Calculated properties

wurtzite MgSe (P63mc) by the study of doping limits (r²SCAN, against HSE06's band edges) -> n-type doping limit below the conduction band minimum -0.66 eV, lowest Fermi level attainable by p-type doping, referenced to the VBM 0.24 eV
CsSbS2 (P21/c) by the study of doping limits (r²SCAN+rVV10, against HSE06's band edges) -> n-type doping limit below the conduction band minimum 0.66 eV